Calculated properties

r²SCAN+rVV10 predicts that monolayer WSe2 on NiSi2(111) has a unrelaxed work of separation of 0.358 J/m², a spacing of 3.22 Å, a work function of the contact of 4.64 eV and a change of vacuum level on adding the sheet of -0.214 eV. r²SCAN with HSE06 band edges gives 3C-SiC(001) contacted by YIr (remark: this method failed its lab check) an electron barrier of 0.43 eV and a hole barrier of 1.79 eV. r²SCAN predicts that RuMo$_{2}$Se$_{4}$ in #2 has an electron effective mass of 1.00 electron masses. r²SCAN gives CdGaTaO$_{5}$ in #15 an energy above hull of 49 meV/atom, a cohesive energy of 5.58 eV/atom, a density of 7.28 g/cm³ and a formation energy with spin-orbit coupling of -2.320 eV/atom. r²SCAN predicts that BaPt5 in P6/mmm has a states at Fermi level with spin-orbit coupling of 0.51 per eV per atom. r²SCAN+rVV10 gives a Ca(OH)$_{2}$/MoTeS heterobilayer a binding energy of 13.8 meV/Å², a spacing of 2.32 Å and an interface dipole of -0.223 eV. AM05 predicts that Co2PdSn4 in R-3m has a density of states within about 0.2 eV of the Fermi level of 0.606 states/eV per atom. r²SCAN predicts that Ca$_{2}$PdPt$_{3}$Si$_{4}$ in #115 (remark: metallic, and in good metals electrons carry most of the heat) has a bulk over shear modulus of 3.19, a longitudinal sound speed of 4.76 km/s, a transverse sound speed of 2.24 km/s, a mean sound speed of 2.52 km/s, a Debye temperature of 290 K and a minimum lattice thermal conductivity of 0.77 W/(m K). r²SCAN gives Ni$_{3}$GeSe$_{2}$S$_{2}$ in #5 a field gradient Vzz (Ge) of -0.53 ×10²¹ V/m², a field gradient's asymmetry (Ge) of 0.11, a quadrupole coupling size (Ge) of 2.52 MHz, a highest NQR line (Ge) of 0.419 MHz, a field gradient Vzz (Se) of 24.7 ×10²¹ V/m² and a field gradient's asymmetry (Se) of 0.03. r²SCAN+U gives MnWO3 in R-3 a sizes of spin moments (with spin-orbit coupling, Mn) of 4.11 μB, a sizes of spin moments (with spin-orbit coupling, W) of 0.90 μB and a net spin moment (with spin-orbit coupling) of 3.05 μB per formula unit. HSE gives CaMgS$_{2}$ in #123 a calculated band gap of 3.15 eV. r²SCAN predicts that CaPt$_{2}$Al$_{3}$ in #12 has an interband ε2 (0.5 eV) of 87, an interband ε2 (0.75 eV) of 69, an interband ε2 (1 eV) of 48, an interband ε2 (1.25 eV) of 36, an interband ε2 (1.5 eV) of 22 and an interband ε2 (2 eV) of 12.